DFT results

At the DFT (r2SCAN) level, cubic GaFeV2 (space group F-43m) shows an E above hull of 41 meV atom⁻¹, an atomization energy per atom of 4.40 eV atom⁻¹, a total density of states (TDOS) at EF of 0.12 per eV per atom, an unrenormalised electronic heat capacity coefficient of 1.12 mJ/(mol K²) and a density ρ of 7.28 g/cm3. According to DFT (r2SCAN), Mg5TiAu6 (space group Immm) has an E above hull of 22 meV atom⁻¹, an atomization energy per atom of 3.38 eV atom⁻¹, a total density of states (TDOS) at EF of 0.42 per eV per atom, an unrenormalised electronic heat capacity coefficient of 11.8 mJ/(mol K²), a density ρ of 10.7 g/cm3 and a SOC-corrected formation energy of -0.582 eV atom⁻¹. According to DFT (r2SCAN), tetragonal FeCo2Si (space group P4/mmm) has an E above hull of 50 meV atom⁻¹, an atomization energy per atom of 5.06 eV atom⁻¹, a total density of states (TDOS) at EF of 0.25 per eV per atom, an unrenormalised electronic heat capacity coefficient of 2.36 mJ/(mol K²) and a density ρ of 7.62 g/cm3. According to DFT (r2SCAN), orthorhombic Cu2Mg4Ca (space group Cmmm) has an E above hull of 78 meV atom⁻¹, an atomization energy per atom of 2.43 eV atom⁻¹, a total density of states (TDOS) at EF of 0.43 per eV per atom, an unrenormalised electronic heat capacity coefficient of 7.07 mJ/(mol K²) and a density ρ of 2.98 g/cm3. At the DFT (r2SCAN) level, Ca3YHf2As6 (space group C2/m) shows an E above hull of 27 meV atom⁻¹, an atomization energy per atom of 4.76 eV atom⁻¹, a total density of states (TDOS) at EF of 0.22 per eV per atom, an unrenormalised electronic heat capacity coefficient of 6.2 mJ/(mol K²), a density ρ of 5.93 g/cm3 and a SOC-corrected formation energy of -1.397 eV atom⁻¹. At the DFT (r2SCAN) level, tetragonal Ga2In6Ba (space group P4/mmm) shows an E above hull of 80 meV atom⁻¹, an atomization energy per atom of 2.67 eV atom⁻¹, a total density of states (TDOS) at EF of 0.49 per eV per atom, an unrenormalised electronic heat capacity coefficient of 10.44 mJ/(mol K²) and a density ρ of 6.77 g/cm3. According to DFT (r2SCAN), Sc3ZnC (space group R-3c) has an E above hull of 0.0 meV atom⁻¹, an atomization energy per atom of 4.76 eV atom⁻¹, a total density of states (TDOS) at EF of 0.89 per eV per atom, an unrenormalised electronic heat capacity coefficient of 10.55 mJ/(mol K²) and a density ρ of 3.94 g/cm3. At the DFT (r2SCAN) level, orthorhombic Ga4Ni5Ba2 (space group Fmmm) shows an E above hull of 75 meV atom⁻¹, an atomization energy per atom of 3.83 eV atom⁻¹, a total density of states (TDOS) at EF of 0.56 per eV per atom, an unrenormalised electronic heat capacity coefficient of 14.5 mJ/(mol K²) and a density ρ of 6.99 g/cm3.